When Sr2RhAs (space group #11) is calculated with r2SCAN+rVV10, the plasma frequency is 0.86 eV, the rms Fermi velocity is 2.72 ×10⁵ m/s, the resistivity times mean free path is 195 ×10⁻¹⁶ Ω m², the lowest plasma frequency is 0.39 eV, the highest plasma frequency is 1.32 eV and the resistivity times mean free path along best axis is 91.8 ×10⁻¹⁶ Ω m².